Calculated properties

Crystal, Symmetry, System, Functional, Remark, Result
Al3NbW2Ag2, "Pmm2, No. 25", at a pressure of 3 GPa, PBEsol+DMFT, -, largest lasting moment of a d shell in the paramagnet 0.089 μB; largest instantaneous moment of a d shell 1.714 μB; mass enhancement of the quasiparticles 1.022
Sc2Ir3Si, "P63/mmc, No. 194", -, r²SCAN, -, mean Bader basin volume (Sc) 10.3 Å³; mean Bader basin volume (Ir) 21.3 Å³; mean Bader basin volume (Si) 10.6 Å³
Mn3Nb6O11, "P-3m1, No. 164", -, r2SCAN+U, -, rms displacement along one axis at 298 K (Mn) 0.075 Å; rms displacement along one axis at 298 K (Nb) 0.054 Å; rms displacement along one axis at 298 K (O) 0.072 Å
CaCu4Zn4 (101) surface, "I4/m, No. 87", 7.6 Å thick layer, GGA-PBEsol, doubtful, density of states within about 0.2 eV of the Fermi level 0.437 states/eV per atom